Computed values

compound  symmetry  theory  result
LaPtGa2Al4  P4/mmm  HSE06  volume of the conventional unit cell (8 atoms) 151.3 Å³
cubic Pd7Al  Fm-3m, No. 225  vdW-DF3-opt1  volume of the conventional unit cell 468.2 Å³; number of atoms in the cell 32
tetragonal MnCoIr4Al2  P4/mmm, No. 123  r2SCAN  volume of the conventional unit cell (8 atoms) 107.5 Å³
orthorhombic Cs2CdSnTeSe3  Cmm2, No. 35  SevenNet-l3i5 (machine-learned potential)  volume of the conventional unit cell (Z = 4) 1205 Å³; volume per atom 37.64 Å³
rhombohedral CdIn2S4 (cadmium indium sulfide)  R3m, No. 160  PET-OMAD-S+D3(BJ) (machine-learned potential)  volume of the conventional unit cell (hexagonal axes) 487.4 Å³; number of atoms in the cell 21; volume per atom 23.21 Å³
rutile tin dioxide  -  HSE06  volume of the conventional unit cell (6 atoms) 72.06 Å³
orthorhombic Fe2Ni  Cmcm, No. 63  SevenNet-l3i5 (machine-learned potential)  volume of the conventional unit cell 139.0 Å³; number of atoms in the cell 12; volume per atom 11.58 Å³
orthorhombic SnGeSi4  Imm2, No. 44  PET-MAD-S 1.6 (machine-learned potential)  volume of the conventional unit cell 271.7 Å³; number of atoms in the cell 12